When ScSiTe3 (P-31m) is calculated with hybrid DFT (HSE06), the calculated Eg^dir is 1.67 eV, the calculated energy gap including spin-orbit interaction is 0.97 eV and the calculated smallest same-k valence-to-conduction gap with SOC is 1.52 eV.
When GaRhTaO6 (P4_2nm) is calculated with hybrid DFT (HSE06), the calculated Eg^dir is 1.74 eV.
We ran r2SCAN+rVV10 on HgGaAlSe2S2 (C2) and found that its calculated Eg^dir is 1.80 eV and its calculated energy gap including spin-orbit interaction is 1.76 eV.
We ran hybrid DFT (HSE06) on Rb2CuCl2F2 (Immm) and found that its calculated Eg^dir is 3.69 eV.